Calculated properties

PBEsol predicts that Sr2CuGe2 [C2/m] has a cell volume V (20 atoms) of 490.5 Å³. PBEsol gives Rh2AgGe [Fm-3m] a unit cell volume of 228.3 Å³, a number of formula units Z of 4 and a volume per atom of 14.27 Å³. r2SCAN predicts that rhombohedral B7O3N5 [#160] has a conventional cell volume (hexagonal axes) of 278.6 Å³ and a number of formula units Z of 3. r2SCAN predicts that monoclinic Ca5P8 [#12] has a unit cell volume (26 atoms) of 585.0 Å³.